InAlSb<sub>2</sub> (R3m), Sb<sub>i</sub> | r2SCAN+rVV10 with HSE06 band edges | unpaired-spin count for q = +1 0.00 | unpaired-spin count for q = 0 1 | unpaired-spin count for q = -1 0.00
La<sub>4</sub>IrSe<sub>3</sub> (Cmmm) | r2SCAN, for the best-conducting or the mean polarisation (remark: above a zero of ε1 at 1.44 eV that is too damped to count) | ħω_p of the lowest plasmon (most conductive polarisation or polarisation average) 11.56 eV
Nd<sub>3</sub>SbO<sub>7</sub> (Cmcm) | r2SCAN | n-type DOS effective mass 0.57 mₑ | N<sub>C</sub> (300 K) 1.1e+19 cm^-3 | energy offset of the second conduction band from the first 1.42 eV | hole effective mass m<sub>h</sub>* 1.7 mₑ | valence band DOS mass 2.2 mₑ | valence band effective density of states N<sub>v</sub> at 300 K 8.3e+19 cm^-3
Ag2CrO2 (P-3m1), (0001) surface | r2SCAN (remark: on the Ag side of (0001), next to Ag) | r2SCAN E<sub>act</sub> for CH<sub>4</sub>_ads dissociation 2.11 eV | E<sub>TS</sub> for CH<sub>4</sub> dissociation in r2SCAN 2.05 eV | r2SCAN energy of CH<sub>4</sub> fragments coadsorbed on neighboring sites 1.64 eV